Calculations on Ag1 F6 Ni1 Zn1 (C2/c) with DFT-HSE06 yield a calculated least direct gap of 2.19 eV.

Calculations on Bi2 Cs8 Te1 (Immm) with r2SCAN+rVV10 yield a calculated least direct gap of 0.84 eV and a calculated band gap with spin-orbit coupling of 0.35 eV.

With DFT-HSE06, we obtain for Sr(OH)I·4H2O (P-1) a calculated least direct gap of 4.62 eV, a calculated band gap with spin-orbit coupling of 4.46 eV and a calculated least direct gap with spin-orbit coupling of 4.46 eV.

With r2SCAN+rVV10, we obtain for Ba2 P2 Zn1 (Ibam) a calculated least direct gap of 1.00 eV.

With DFT-HSE06, we obtain for H1 O6 Rb1 V2 (C2/c) a calculated least direct gap of 4.80 eV and a calculated band gap with spin-orbit coupling of 4.76 eV.

With DFT-HSE06, we obtain for As1 Br5 K2 (I4mm) a calculated least direct gap of 3.60 eV and a calculated band gap with spin-orbit coupling of 3.28 eV.

Calculations on C22H34Al2N2 (P-1) with DFT-HSE06 yield a calculated least direct gap of 3.64 eV and a calculated band gap with spin-orbit coupling of 3.60 eV.

Calculations on Cs2CuI8 (P-1) with DFT-HSE06 yield a calculated least direct gap of 1.27 eV.

With DFT-HSE06, we obtain for Al1 B14 K1 (Imma) a calculated least direct gap of 3.09 eV and a calculated band gap with spin-orbit coupling of 2.77 eV.

Calculations on CeAg3Br7 (Cm) with r2SCAN+rVV10 yield a calculated least direct gap of 0.36 eV.

With DFT-HSE06, we obtain for double perovskite Sr2CoNbO6 (Fm-3m) a calculated least direct gap of 3.79 eV and a calculated band gap with spin-orbit coupling of 3.76 eV.

Calculations on Ce2Cl5F2 (Cmmm) with r2SCAN+U yield a calculated least direct gap of 0.06 eV.